At the PET-OMAD-S (machine-learned potential) level, AlGa$_{3}$ (P4/mmm) shows a unit cell volume of 68.79 Å³, a number of formula units Z of 1 and a volume per atom of 17.20 Å³.

According to r²SCAN, WVHf (Cmcm) has a unit cell volume of 410.4 Å³ and a number of atoms in the cell of 24.

At the PBEsol level, KS$_{8}$ (I$\bar{4}$m2) shows a volume of the unit cell of 514.7 Å³ and a number of atoms in the cell of 18.

According to PBE, AlIn$_{2}$NaF$_{6}$ (Fm$\bar{3}$m) has a cell volume V of 605.6 Å³ and a number of atoms in the cell of 40.

According to r²SCAN, GaZn$_{2}$RhSc$_{4}$ (R$\bar{3}$m) has a cell volume (hexagonal axes) of 431.0 Å³ and a number of formula units Z of 3.

According to PET-OMAD-S (machine-learned potential), SnAgAu$_{2}$ (Cmcm) has a unit-cell volume (Z = 4) of 296.5 Å³.

According to PBEsol, TaTiSi$_{4}$ (F222) has a unit-cell volume (Z = 4) of 337.1 Å³ and a volume per atom of 14.04 Å³.

According to PBEsol, PdRb$_{2}$C$_{2}$ (P$\bar{3}$m1) has a cell volume V (Z = 1) of 129.2 Å³.

According to PBEsol, CdIrNiGa (F-43m) has a unit-cell volume (Z = 4) of 227.9 Å³.

According to LDA, Ti2ZnAl (P4/mmm) has a unit cell volume (Z = 1) of 59.23 Å³.

At the mBEEF level, AlNaGeSe$_{4}$ (I$\bar{4}$) (remark: doubtful: it relaxed to a cell whose proportions differ from the given one's by over 8%) shows a unit cell volume of 388.6 Å³ and a number of atoms in the cell of 14.

At the PET-OMat-S+D3(BJ) (machine-learned potential) level, ZnCd$_{4}$S$_{2}$Se$_{3}$ (Imm2) shows a volume of the unit cell of 518.3 Å³, a number of atoms in the cell of 20 and a volume per atom of 25.91 Å³.

At the HSE06 level, BiKTe$_{2}$ (R$\bar{3}$m) shows a volume of the conventional unit cell (hexagonal axes, 12 atoms) of 443.2 Å³.

According to MACE-MPA-0 (machine-learned potential), Li$_{2}$S (Pn$\bar{3}$m) has a unit-cell volume (Z = 2) of 146.1 Å³.

According to PET-MAD-S 1.6 (machine-learned potential), Bi$_{2}$Pt$_{2}$HfBa (R3m) has a conventional cell volume (hexagonal axes, 18 atoms) of 500.0 Å³.

At the MS2 level, Hg$_{2}$SSe (P$\bar{4}$m2) shows a volume of the unit cell (4 atoms) of 110.5 Å³.

According to r²SCAN+rVV10, CsRb3K2Sb2 (P3m1) has a unit-cell volume of 372.6 Å³ and a number of formula units Z of 1.

At the r²SCAN+rVV10 level, EuSO$_{4}$ (R3m) shows a cell volume (hexagonal axes) of 237.4 Å³ and a number of atoms in the cell of 18.

According to r²SCAN, AlTa$_{2}$ (P$\bar{6}$2m) has a unit cell volume of 104.0 Å³ and a number of atoms in the cell of 6.

At the optB86b-vdW level, InTaHf$_{2}$ (P4/mmm) shows a volume of the unit cell (Z = 1) of 82.37 Å³ and a volume per atom of 20.59 Å³.

At the MACE-MPA-0 (machine-learned potential) level, GaFe$_{6}$Ge (P4/mmm) shows a unit cell volume of 97.87 Å³ and a number of formula units Z of 1.

According to r²SCAN+U, Mg3V7Si5O20 (C2/m) has a cell volume V (140 atoms) of 1375 Å³.

According to SevenNet-l3i5 (machine-learned potential), Be$_{2}$SeTe (P$\bar{4}$m2) has a unit cell volume of 80.72 Å³ and a number of formula units Z of 1.

At the PET-OMat-S+D3(BJ) (machine-learned potential) level, Li$_{4}$Rb$_{3}$KTe$_{4}$ (Amm2) shows a cell volume of 725.9 Å³ and a number of formula units Z of 2.

At the r²SCAN+rVV10 level, GaBa$_{3}$As$_{3}$ (Cmce) shows a unit cell volume (Z = 8) of 1814 Å³.

At the PBEsol level, 1T-SnSe$_{2}$ shows a unit cell volume of 77.67 Å³, a number of atoms in the cell of 3 and a volume per atom of 25.89 Å³.

According to PBEsol, SnGa$_{2}$MgN$_{4}$ (I$\bar{4}$2m) has a volume of the unit cell (16 atoms) of 201.1 Å³ and a volume per atom of 12.57 Å³.

According to PBEsol, Al$_{3}$Cu$_{4}$Ir (P3m1) has a unit-cell volume (8 atoms) of 105.8 Å³ and a volume per atom of 13.23 Å³.

According to PBE, NiMo (P4/nmm) has a volume of the unit cell of 53.53 Å³ and a number of formula units Z of 2.

According to rVV10, SrPbCu2O2Te2 (P3m1) has a unit-cell volume of 184.7 Å³ and a number of formula units Z of 1.

At the LDA level, LiSbSe2 (Cm) shows a volume of the unit cell (Z = 2) of 178.2 Å³ and a volume per atom of 22.28 Å³.

According to r²SCAN, Y2Ge3N4 (P21/c) has a unit cell volume of 550.4 Å³ and a number of atoms in the cell of 36.